DFT results

1. orthorhombic TiMo2Ge6 [C222]: DFT (r2SCAN) G-modulus 115 GPa, Young's modulus 277 GPa, transverse contraction ratio 0.21, mass density 8.17 g/cm^3, incompressibility K 156 GPa, elastic anisotropy index Aᵁ 0.07
2. tetragonal SrPd3Si [P4/nmm]: DFT (r2SCAN) G-modulus 41.9 GPa, Young's modulus 111 GPa, transverse contraction ratio 0.33, mass density 7.64 g/cm^3, incompressibility K 105 GPa, elastic anisotropy index Aᵁ 0.31
3. cubic InGa7As8 [F-43m]: DFT (r2SCAN) G-modulus 44 GPa, Young's modulus 109 GPa
4. trigonal NbVSnC [P-3m1]: DFT (r2SCAN) G-modulus 80.2 GPa, Young's modulus 205 GPa, transverse contraction ratio 0.28, mass density 7.73 g/cm^3, incompressibility K 156 GPa, elastic anisotropy index Aᵁ 0.07